{"formula": "Sr4Se3O", "sg": "Pm-3m", "xc": "GGA-PBEsol", "remark": "doubtful: the cell and its end members may not have kept one structure", "energy of mixing from SrO and SrSe in the Fm-3m structure [meV/atom]": 223.2}